DFT results

- K3NbTe4 (space group I-43m): r²SCAN+rVV10 unit-cell volume 604.5 Å³, number of formula units Z 2